DFT results

Crystal  Space group  System  Functional  Remark  Result  experiment
Ti3Zn2O  P4132  (221) surface  r²SCAN  on the Zn side of (221), with the saddle 0.29 eV below the gas  barrier to splitting gaseous H2 in r2SCAN 0 eV  -
Cu5NiSn2  Pmm2  -  r²SCAN  -  volume 13.7 Å³/atom  -
As3HfZr2  Immm  -  r²SCAN  -  interband ε2 (0.5 eV) 77; interband ε2 (0.75 eV) 19; interband ε2 (1 eV) 12; interband ε2 (1.25 eV) 9.0; interband ε2 (1.5 eV) 8.2; interband ε2 (2 eV) 9.3  -
B2 NiTi  Pm-3m  -  revPBE  -  lattice constant a 3.030 Å  a = 3.01 Å (B2, approximate value, 50 at.% Ni)
Ga16Rh7Ti6  Fm-3m  -  r²SCAN  -  electrons per atom (filled shells, Ga 4p) 2.2; band centre from the Fermi level (filled shells, Ga 4p) -3.68 eV  -
Br4ClCs2OTa  I4mm  -  r²SCAN  -  mean electronic relative permittivity 3.017; long-wavelength refractive index (mean over directions) 1.737; birefringence (extraordinary less ordinary index) -0.118  -
IrLa4Sn2  C2/m  -  r²SCAN  -  colour CIELAB (L*) 74; colour CIELAB (a*) 3; colour CIELAB (b*) 2; colour CIELAB (C*) 4  -
Ba3InP3  Cmce  -  r2SCAN+rVV10  -  shear modulus 18.0 GPa; Young's modulus 47.6 GPa; Poisson ratio 0.32; density 4.58 g/cm³; hydrostatic bulk modulus 44.0 GPa; universal anisotropy index 0.33  -
O5Pr9Sb5  P4/n  -  r2SCAN+rVV10  -  electrons per atom (filled shells, O 2p) 4.8; band centre from the Fermi level (filled shells, O 2p) -5.32 eV  -
Ag2AsCuO4  P1  -  r2SCAN + spin-orbit coupling  The undoped crystal's own electrons and holes change the coefficient by 10 μV/K or more up to 10¹⁸ per cm³ at 300 K, up to 10²⁰ at 600 K and up to 10²¹ at 900 K, and the second set's often at heavier doping and lower temperature too. Those values, of which some even have their sign reversed, hang on the gap, and on giving electrons and holes the same relaxation time. r2SCAN usually makes a gap too narrow. HSE06 gives these bands a gap of 1.07 eV  undoped Seebeck coefficient (third, 300 K) -359 μV/K; undoped Seebeck coefficient (third, 600 K) -278 μV/K; undoped Seebeck coefficient (third, 900 K) -234 μV/K  -
Ca3GaO12ScSi3  Ia-3  -  r2SCAN+U  -  calculated least direct gap 5.09 eV  -
Cmc21 Si2N2O(010) on Fm-3m Au(111)  -  -  r2SCAN+rVV10  this method missed its lab check  static permittivity of the film along the normal 6.14  -
Ag2SiTe4Zn  I-4  Co_Zn  r2SCAN+rVV10 with HSE06 band edges  -  emission width at 300 K (hole capture at charge -1) 0.19 eV  -
CsI6SnTb  P312  -  r2SCAN+rVV10 shifted to the HSE06 gap  -  refractive index at long wavelengths 2.07; electronic permittivity 4.27; refractive index at 589 nm 2.19; birefringence at long wavelengths 0.059; birefringence at 589 nm 0.097; Abbe number 10  -
a-Si46C54 (density 2.598 g/cm³)  -  -  r2SCAN+rVV10  a learned potential made the glass; the glass is under strong stress  harmonic heat capacity (500 K) 1.04 J/(g K); harmonic heat capacity (600 K) 1.10 J/(g K)  -
ordered ZnGe0.5Si0.5As2  I-42m  hole carriers  r2SCAN + spin-orbit coupling  The undoped crystal's own electrons and holes change the coefficient by 10 μV/K or more up to 10¹⁹ per cm³ at 300 K, up to 10²⁰ at 600 K and up to 10²⁰ at 900 K, and the second set's often at heavier doping and lower temperature too. Those values, of which some even have their sign reversed, hang on the overlap, and on giving electrons and holes the same relaxation time. r2SCAN can close a real gap. HSE06 gives these bands a gap of 0.35 eV  Seebeck coefficient at 900 K (doping 1e+18 per cm³) -29 μV/K; Seebeck coefficient at 900 K (doping 1e+19 per cm³) -6 μV/K; Seebeck coefficient at 900 K (doping 1e+20 per cm³) 150 μV/K; Seebeck coefficient at 900 K (doping 1e+21 per cm³) 112 μV/K  -
Ag2GaAlO4  P-3m1  electrons  r2SCAN + spin-orbit coupling  -  Seebeck coefficient at 600 K (doping 1e+18 per cm³) -486 μV/K; Seebeck coefficient at 600 K (doping 1e+19 per cm³) -291 μV/K; Seebeck coefficient at 600 K (doping 1e+20 per cm³) -120 μV/K  -
MgBeSe2  I-42d  -  AK13  -  calculated smallest direct gap 4.684 eV  -
LaY2Pd  Pnma  -  r²SCAN  -  volume 29.9 Å³/atom  -
Cd5Se3Te2  I-4m2  neutral Cd vacancy (site 1 of 3), 30-atom cell  GGA-PBEsol  -  mean outward shift of the defect site's first shell of neighbours -0.444 Å; largest shift of a host atom 0.811 Å  -
2H-MoS2  P63/mmc  N on S's site next to O on S's site  HSE  -  binding energy (positive if they attract) (Fermi level at mid-gap) 0.13 eV; binding energy (positive if they attract) (Fermi level at the conduction band's bottom) 0.13 eV  -
Cl6Cs2TlU  Pmmn  -  r2SCAN+U  -  energy above hull 31 meV/atom; density 3.84 g/cm³  -
Al2As3In  Imm2  -  r²SCAN  -  density 4.44 g/cm³; energy above competing phases 6 meV/atom; cohesive energy 3.57 eV/atom  -
TaZr4Zn3  P4/mmm  -  GGA-PBEsol  -  lowest optical phonon at the zone centre (negative if imaginary) 66.65 cm⁻¹  -